{"compound": "HfGe2SiO8", "space_group": "P2/m, monoclinic", "method": "GGA-PBEsol", "cell volume [Å³]": 116.9, "number of formula units Z": 1}
{"compound": "WBiN3", "space_group": "R3c, rhombohedral", "method": "HSE", "unit-cell volume (hexagonal axes, Z = 6) [Å³]": 391.7, "volume per atom [Å³]": 13.06}
{"compound": "SnZn5", "space_group": "R32, rhombohedral", "method": "GGA-PBE", "conventional cell volume (hexagonal axes) [Å³]": 336.3, "number of formula units Z": 3, "volume per atom [Å³]": 18.68}
{"compound": "GaInN2", "space_group": "P3m1, trigonal", "method": "vdW-DF2", "volume of the unit cell [Å³]": 60.45, "number of formula units Z": 1}
{"compound": "perovskite LuLaO3", "method": "MACE-MPA-0 (machine-learned potential)", "unit cell volume [Å³]": 292.5, "number of formula units Z": 4, "volume per atom [Å³]": 14.63}
{"compound": "ZnB12O24H10", "space_group": "P21/c, monoclinic", "method": "r2SCANh", "unit-cell volume (94 atoms) [Å³]": 831.9}
{"compound": "ScAlB2O6", "space_group": "R-3, rhombohedral", "method": "r²SCAN", "volume of the conventional unit cell (hexagonal axes, Z = 3) [Å³]": 267.6, "volume per atom [Å³]": 8.920}
{"compound": "BaGa2Sb2O7", "space_group": "R32", "method": "HSE", "volume of the conventional unit cell (hexagonal axes, 36 atoms) [Å³]": 656.3, "volume per atom [Å³]": 18.23}
{"compound": "WPd2In", "space_group": "P4/mmm", "method": "r²SCAN", "unit cell volume [Å³]": 64.74, "number of atoms in the cell": 4}
{"compound": "MgO", "space_group": "F-43m", "method": "rigid-ion Morse (force field)", "unit cell volume [Å³]": 97.00, "number of atoms in the cell": 8}
{"compound": "Sn2InZn2", "space_group": "I4/mmm, tetragonal", "method": "r²SCAN", "unit-cell volume [Å³]": 235.1, "number of formula units Z": 2}
{"compound": "Ga4Se3S", "space_group": "Cm, monoclinic", "method": "r2SCAN+D3(BJ)", "unit cell volume [Å³]": 379.4, "number of formula units Z": 2}
{"compound": "Ba6Sb2Te3", "space_group": "R-3c, rhombohedral", "method": "r2SCAN+rVV10", "volume of the conventional unit cell (hexagonal axes) [Å³]": 2834, "number of formula units Z": 6}
{"compound": "Mg2SiGePAs3", "space_group": "P1, triclinic", "method": "r²SCAN", "volume of the unit cell [Å³]": 186.4, "number of atoms in the cell": 8, "volume per atom [Å³]": 23.30}
{"compound": "In4Au2LuY", "space_group": "Amm2, orthorhombic", "method": "HSE", "cell volume V (16 atoms) [Å³]": 363.6, "volume per atom [Å³]": 22.73}
{"compound": "NaLiMn2Cl6", "space_group": "R3", "method": "r2SCAN+rVV10", "unit cell volume (hexagonal axes) [Å³]": 641.1, "number of atoms in the cell": 30}
{"compound": "rock-salt TiC", "space_group": "Fm-3m, cubic", "method": "RPBE", "unit cell volume (Z = 4) [Å³]": 82.91}
{"compound": "IrRh4", "space_group": "R-3m, rhombohedral", "method": "PET-OMat-S (machine-learned potential)", "volume of the unit cell (hexagonal axes, 15 atoms) [Å³]": 212.0}
{"compound": "Al2Ni2TaGe", "space_group": "I4/mmm, tetragonal", "method": "HISS+SOC", "volume of the conventional unit cell [Å³]": 315.0, "number of atoms in the cell": 24}
{"compound": "MgSrSbH", "space_group": "P3m1, trigonal", "method": "HSE", "cell volume V (4 atoms) [Å³]": 93.76, "volume per atom [Å³]": 23.44}
{"compound": "MoWO6", "space_group": "P4/mmm, tetragonal", "method": "LDA", "unit cell volume (8 atoms) [Å³]": 107.2}
{"compound": "ReAuN2", "space_group": "P63/mmc, hexagonal", "method": "r²SCAN", "cell volume [Å³]": 93.84, "number of formula units Z": 2}
{"compound": "cubic K3Sb", "space_group": "Fm-3m, cubic", "method": "GGA-PBEsol", "unit-cell volume [Å³]": 592.4, "number of atoms in the cell": 16}
{"compound": "Al6Ni9Si10", "space_group": "R-3m, rhombohedral", "method": "r²SCAN", "cell volume (hexagonal axes) [Å³]": 981.8, "number of atoms in the cell": 75, "volume per atom [Å³]": 13.09}
{"compound": "GaNiHf", "space_group": "P-62m, hexagonal", "method": "r²SCAN", "conventional cell volume (9 atoms) [Å³]": 135.8}
{"compound": "RhPt5Ni4", "space_group": "P4/mmm", "method": "GGA-PBEsol", "unit cell volume [Å³]": 131.0, "number of atoms in the cell": 10, "volume per atom [Å³]": 13.10}
{"compound": "AuMnSb", "space_group": "I-4m2", "method": "LDA", "unit cell volume (Z = 2) [Å³]": 122.8}
{"compound": "In2CaTe4", "space_group": "I-4, tetragonal", "method": "GGA-PBEsol", "unit cell volume (14 atoms) [Å³]": 486.5}
{"compound": "ZrSn2GeO8", "space_group": "I-4", "method": "rigid-ion Morse (force field)", "volume of the unit cell [Å³]": 263.6, "number of formula units Z": 2}
{"compound": "InPdRhY", "space_group": "F-43m, cubic", "method": "PET-OMat-S (machine-learned potential)", "volume of the conventional unit cell [Å³]": 304.5, "number of atoms in the cell": 16, "volume per atom [Å³]": 19.03}
{"compound": "C15 Pt2La", "method": "r²SCAN", "volume of the unit cell (Z = 8) [Å³]": 478.8, "volume per atom [Å³]": 19.95}
{"compound": "VRuZr2N4", "space_group": "P3m1, trigonal", "method": "MACE-MPA-0 (machine-learned potential)", "cell volume V (Z = 1) [Å³]": 91.67}